amorphous Ti58Ca24Si12W6
functional: DFT-r2SCAN
remark: a learned potential made the glass; the alloy has partly unmixed; this method failed its lab check
thermal conductivity at 100 K: 1.39 W m⁻¹ K⁻¹
thermal conductivity at 150 K: 1.96 W m⁻¹ K⁻¹
thermal conductivity at 200 K: 2.50 W m⁻¹ K⁻¹
thermal conductivity at 250 K: 3.03 W m⁻¹ K⁻¹
thermal conductivity at 400 K: 4.61 W m⁻¹ K⁻¹
thermal conductivity at 500 K: 5.68 W m⁻¹ K⁻¹

amorphous Mo72Ni28
functional: DFT-r2SCAN
remark: a learned potential made the glass; this method failed its lab check
thermal conductivity at 600 K: 14.4 W m⁻¹ K⁻¹

amorphous zirconium-silicon-boron-phosphorus (51 at.% Zr, 15 at.% Si, 20 at.% B and 14 at.% P)
functional: DFT-r2SCAN
remark: a learned potential made the glass; this method failed its lab check
thermal conductivity at 100 K: 1.44 W m⁻¹ K⁻¹
thermal conductivity at 150 K: 2.04 W m⁻¹ K⁻¹
thermal conductivity at 200 K: 2.62 W m⁻¹ K⁻¹
thermal conductivity at 250 K: 3.18 W m⁻¹ K⁻¹
thermal conductivity at 400 K: 4.86 W m⁻¹ K⁻¹
thermal conductivity at 500 K: 5.99 W m⁻¹ K⁻¹

amorphous Mo50Nb32Ni18
functional: DFT-r2SCAN
remark: a learned potential made the glass; some cells are partly ordered; this method failed its lab check
thermal conductivity at 100 K: 2.80 W m⁻¹ K⁻¹
thermal conductivity at 150 K: 3.98 W m⁻¹ K⁻¹
thermal conductivity at 200 K: 5.08 W m⁻¹ K⁻¹
thermal conductivity at 250 K: 6.16 W m⁻¹ K⁻¹
thermal conductivity at 400 K: 9.40 W m⁻¹ K⁻¹
thermal conductivity at 500 K: 11.6 W m⁻¹ K⁻¹

amorphous nickel-zirconium-silicon (62 at.% Ni, 25 at.% Zr and 13 at.% Si)
functional: DFT-r2SCAN
remark: a learned potential made the glass; this method failed its lab check
thermal conductivity at 600 K: 9.20 W m⁻¹ K⁻¹

amorphous tantalum-titanium-nickel (48 at.% Ta, 31 at.% Ti and 21 at.% Ni)
functional: DFT-r2SCAN
remark: a learned potential made the glass; this method failed its lab check
thermal conductivity at 600 K: 10.1 W m⁻¹ K⁻¹

amorphous tungsten-boron (79 at.% W and 21 at.% B)
functional: DFT-r2SCAN
remark: a learned potential made the glass; this method failed its lab check
thermal conductivity at 100 K: 2.02 W m⁻¹ K⁻¹
thermal conductivity at 150 K: 2.85 W m⁻¹ K⁻¹
thermal conductivity at 200 K: 3.64 W m⁻¹ K⁻¹
thermal conductivity at 250 K: 4.43 W m⁻¹ K⁻¹
thermal conductivity at 400 K: 6.84 W m⁻¹ K⁻¹
thermal conductivity at 500 K: 8.49 W m⁻¹ K⁻¹

amorphous tungsten-niobium-boron (57 at.% W, 12 at.% Nb and 31 at.% B)
functional: DFT-r2SCAN
remark: a learned potential made the glass; this method failed its lab check
thermal conductivity at 600 K: 9.49 W m⁻¹ K⁻¹